DFT results

* MgZn2Cl6 (space group Ibam): r2SCAN+rVV10 volume of the unit cell 955.8 Å³, number of formula units Z 4
* Cd4S3Se (space group R-3m): DFT-PBEsol cell volume (hexagonal axes) 487.0 Å³, number of formula units Z 3
* Os3C4O4Br8 (space group P-1): r2SCAN+rVV10 volume of the conventional unit cell (19 atoms) 422.6 Å³
* Si2CGe (space group P3m1): LAK volume of the conventional unit cell (8 atoms) 126.1 Å³